Calculated properties

compound	symmetry	method	average QTAIM atomic volume of Pd [Å^3]	average QTAIM atomic volume of Al [Å^3]	average QTAIM atomic volume of Ge [Å^3]
Pd6AlGe	P4/mmm	r2SCAN meta-GGA	16.1	7.1	13.6